* VSeTe in P3m1: LDA (VWN) net moment 0.80 μB/formula unit
* InBiSe3 in R3m: HSE06 total magnetic moment per formula unit 0.00 μB
* GaCsTe2 in I-42d: r²SCAN magnetic moment 0.00 μB per formula unit
* Zr2Cu6P5 in I4/mmm: r²SCAN total magnetic moment 0.00 μB/formula unit
* W7AuSe16 in Cm: r2SCAN+rVV10 (remark: the magnetic order is undecided) magnetic moment 0.43 μB per formula unit
* niobium phosphide (NbP) in I41md: r²SCAN magnetic moment per formula unit 0.00 μB
* Ir4Ti3Hf in I4/mmm: r²SCAN net moment per formula unit 0.00 μB
* VPt3 in Pm-3m: r²SCAN magnetic moment per formula unit 1.38 μB
* KFeZrF7 in Cmcm: PBE+U (remark: another spin order may be lower) net magnetic moment 4.0 μB/formula unit
* VCuCaOF6 in Ima2: r²SCAN net magnetisation per formula unit 0.00 Bohr magnetons
* MgZn2-type Os2Gd: PBEsol+SOC total magnetic moment 6.82 μB per formula unit
* InCuTi in F-43m: PBE total spin moment per formula unit 0.00 μB
* Au3Pd4Cr in I4/mmm: PBEsol (remark: another spin order may be lower) net magnetic moment 3.38 μB per formula unit
* manganese antimonide (MnSb) in P63/mmc: revTPSS magnetic moment 3.06 μB/formula unit
* PbLa3O in Pm-3m: r²SCAN magnetic moment 0.00 μB/formula unit
* In4Cr2Se7S in Cm: HSE06 (remark: another spin order may be lower) net magnetic moment 7.10 μB per formula unit
* arsenic triselenide (As2Se3) in Pnma: HSE06+D3 magnetic moment 0.00 μB per formula unit
* Fe3Mo2Si in P4332: r²SCAN total magnetic moment 7.65 μB/formula unit
* Ti4AlTe8 in F-43m: r2SCAN+rVV10 magnetic moment per formula unit 0.00 μB
* low-pressure magnesium boron nitride: r²SCAN total spin moment 0.00 μB/formula unit
* BeCo in Pm-3m: PBE net magnetisation per formula unit 0.37 Bohr magnetons
* PtPd15Ni4 in P4/mmm: r²SCAN magnetic moment 9.67 μB/formula unit
* BeLiSb in F-43m: r²SCAN net magnetic moment 0.00 μB/formula unit
* chalcopyrite BeGeP2: HSE06+D3 magnetic moment 0.00 μB/formula unit